Calculated properties

cubic PdSbF6 in #225, (001) facet, 8.3 Å thick / HSE06 / calculated band-gap energy: 0.00 eV
orthorhombic PdHfSi2 in #26, (010) facet, 7.0 Å thick / HSE06 / calculated band-gap energy: 0.00 eV
monoclinic Ga3Ru2Ca2 in #12 / r2SCAN / calculated band-gap energy: 0.00 eV
Hf2FeCo6 in C2/m, +3% biaxial strain in the (010) plane, other dimensions held / r2SCAN / calculated band-gap energy: 0.00 eV
Mg3BN3 in P63/mmc, +1.5% biaxial strain in the (0001) plane, other dimensions held / r2SCANh / calculated band-gap energy: 2.38 eV
orthorhombic HgBa2F8 in #71 / HSE06 / calculated band-gap energy: 0.18 eV
monoclinic CeBaCs2Se4 in #10 / HSE06 / calculated band-gap energy: 1.57 eV
rocksalt GaP / GAM / calculated band-gap energy: 0.00 eV; vs experiment: GaP (F-43m): band gap = 2.3 eV (p-type)
orthorhombic MgCa2Sr5 in #55 / r2SCAN / calculated band-gap energy: 0.00 eV
orthorhombic Cu3PdLa4 in #25 / r2SCAN / calculated band-gap energy: 0.00 eV
Sb4S3Se3, ultrathin sheet / PBEsol / calculated band-gap energy: 0.94 eV
monoclinic AlSrSiN3 in #4 / HSE06 / calculated band-gap energy: 4.61 eV